With HSE, we obtain for Li on the Hg site in MgHg2CdTe4 (space group I-42m) (remark: further charges may be stable) a transition level above valence band (+1/-1) of 0.11 eV and a transition level below conduction band (+1/-1) of 1.00 eV.
With rVV10, we obtain for InGa3AlN5 (space group R3m) (-1.6% (0001) biaxial strain) a computed smallest direct gap of 0.719 eV.
With r2SCAN+rVV10, we obtain for CsKPuCl6 (space group P-31c) a hole mass (in the ab plane) of 24 m_e and a hole mass (along c) of 19 m_e.
With r²SCAN, we obtain for RhPd3Pt4 (space group Immm) a resistivity times mean free path along worst axis of 7.61 ×10⁻¹⁶ Ω m².
With r²SCAN, we obtain for ZnIn2Ga3 (space group Cm) a shear modulus of 14.3 GPa, a Young's modulus of 39.5 GPa, a Poisson ratio of 0.38, a density of 6.84 g/cm³, a hydrostatic bulk modulus of 52.4 GPa and a universal anisotropy index of 2.4.
Calculations on NiPdPt2 (space group R-3m) with r²SCAN yield a resistivity times mean free path along worst axis of 18.0 ×10⁻¹⁶ Ω m² and a spin polarisation of current of -4 %.
Calculations on CaCu4Ga6 (space group P-6m2) with r²SCAN yield an energy of formation of -0.21 eV per atom.
Calculations on Cs4USe5 (space group I4) (at 300 K) with r2SCAN+rVV10 yield a cubic forces at classical thermal displacements percent of harmonic of 23, a four phonon percent of heat carrying phonons scattering of 12 and a tunnelling percent of conductivity of 15.
With HSE, we obtain for LaMnF5 (space group C2/c) a sizes of the largest moments within atomic spheres (Mn) of 4.22 μB.
Calculations on C on the O site in amorphous Si40N40O20 (at.%) with HSE (remark: this method missed its lab check in oxides; a learned potential made the glass; only 3 of 6 sites gave a value) yield a standard deviation over sites of the vertical level above valence band (charge 0 to +1) of 0.69 eV.
Calculations on electrons in CsAu3Se2 (space group P-3m1) with HSE06 + spin-orbit coupling yield a highest power factor over relaxation time (300 K) of 13 ×10¹⁰ W/(m K² s), a highest power factor over relaxation time (600 K) of 41 ×10¹⁰ W/(m K² s) and a highest power factor over relaxation time (900 K) of 68 ×10¹⁰ W/(m K² s).
With r²SCAN, we obtain for lanthanum orthoniobate (LaNbO4) (space group Cmc2_1) (calculated at 300 K) an isochoric heat capacity of 2.39 MJ/(m³ K).
Calculations on HgF2 (space group Fm-3m) with PET-OMAD-S (machine-learned potential) yield a lowest optical phonon at the zone centre (negative if imaginary) of 181.6 cm⁻¹.
Calculations on Ni4SbAs (space group Imma) with r²SCAN yield an electrons per atom (filled shells, As 4s) of 1.7, a band centre from the Fermi level (filled shells, As 4s) of -12.38 eV, an electrons per atom (filled shells, As 4p) of 3.8 and a band centre from the Fermi level (filled shells, As 4p) of -4.94 eV.
Calculations on CuAuIn2Se4 (space group I-42m) with r2SCAN + spin-orbit coupling (remark: The undoped crystal's own electrons and holes change the coefficient by 10 μV/K or more up to 10¹⁹ per cm³ at 300 K, up to 10²⁰ at 600 K and up to 10²⁰ at 900 K, and the second set's often at heavier doping and lower temperature too. Those values, of which some even have their sign reversed, hang on the gap, and on giving electrons and holes the same relaxation time. r2SCAN usually makes a gap too narrow. HSE06 gives these bands a gap of 0.22 eV) yield a undoped conductivity over relaxation time (300 K) of 0.92 ×10¹⁸ per Ω m s, a undoped conductivity over relaxation time (600 K) of 2.5 ×10¹⁸ per Ω m s and a undoped conductivity over relaxation time (900 K) of 4.5 ×10¹⁸ per Ω m s.
With HSE, we obtain for Au2CuSb2Sn (space group R3m) an energy of formation of 0.02 eV per atom.
Calculations on P21/m ZrTe3(001) on R-3m CuFeO2(01-12) with r2SCAN+rVV10 yield a shortest distance across of 3.09 Å and an interface dipole of -0.14 eV.
With r²SCAN, we obtain for TlSrGaF6 (space group P312) a mean electron mass of 0.80 electron masses.
With r²SCAN, we obtain for LiRuPdSi (space group F-43m) a unscreened plasma energy of free electrons of 6.14 eV, a lowest plasmon of 19.70 eV, a plasmonic quality −ε1/ε2 at 633 nm of 0.20, a sunlight absorbed by an opaque piece of 41 %, a daylight through a 10 nm film of 29 % and a mean interband ε2 from 800 to 2500 nm of 17.
With HSE, we obtain for a complex of H in an interstitial position and Cl on the O site in cuprite red copper oxide a binding energy (positive if they attract) (Cl_O(+1) + H_i(+1) → Cl_O–H_i(+2)) of 0.14 eV, a binding energy (positive if they attract) (Cl_O(+1) + H_i(0) → Cl_O–H_i(+1)) of 0.66 eV and a binding energy (positive if they attract) (Cl_O(0) + H_i(0) → Cl_O–H_i(0)) of 1.66 eV.
Calculations on Hf6Fe5Ni (space group Immm) with HISS yield a density of states within about 0.4 eV of the Fermi level of 0.356 states/eV per atom.
Calculations on MoCu2 (space group I4/mmm) with HSEsol yield a lowest optical phonon at the zone centre (negative if imaginary) of 156.4 cm⁻¹.
Calculations on TiMoSb4 (space group Cm) with r²SCAN yield an elastic constant (C46) of 5.9 GPa.
With r2SCAN with HSE06 band edges, we obtain for a Hf-on-Er antisite in Er2HfS5 (space group Pnma) (optimal growth conditions for forming the defect) a formation energy with Fermi level at valence band top (charge +1) of -0.96 eV and a formation energy with Fermi level at valence band top (charge 0) of 1.04 eV.